DFT results

GaAl3In2Zn2Sr2 [C2, No. 5], on the lattice of Sr2Zn2In2Cd3Ga; GGA-PBEsol; lowest zone-centre optic mode frequency (negative when imaginary) 61.20 cm-1